DFT results

Al2 Se4 Te1 (space group I4/m), uniaxial [110] strain of -2% / r²SCAN / cell length c 6.390 Å / theoretical density 4.452 g/cm^3 / avg. NN distance r$_{NN}$ 2.473 Å / shortest Te–neighbor distance in the first coordination shell 2.835 Å / maximum distance from Te to its first-shell neighbors 2.838 Å / average transverse strain 0.216 %
Ti2Co3Ni2Al3 (space group P4mm), +1.5% uniaxial strain along [100] / PBEsol / cell length c 14.75 Å / theoretical density 6.500 g/cm^3 / avg. NN distance r$_{NN}$ 2.485 Å / shortest Ni–neighbor distance in the first coordination shell 2.474 Å / maximum distance from Ni to its first-shell neighbors 2.877 Å / average transverse strain -0.539 %